Simulation summary

[MACE-MPA-0 (machine-learned potential)] B20 NiSi [P213], -1% biaxial strain in the (001) plane: lowest optical phonon frequency at Γ (imaginary shown as negative) = 134.5 1/cm
[PET-MAD-S 1.6 (machine-learned potential)] yttrium(III) selenide [No. 167]: lowest optical phonon frequency at Γ (imaginary shown as negative) = 62.35 1/cm, mean κ_lat (T = 300 K) = 3.323 W/(m K), 300 K lattice thermal conductivity (LTC) transverse to the c axis = 2.879 W/(m K), c-axis component of the lattice thermal conductivity tensor at 300 K = 4.210 W/(m K), lattice thermal conductivity (κ_xx + κ_yy + κ_zz)/3 at 300 K with one isotope per element = 3.359 W/(m K)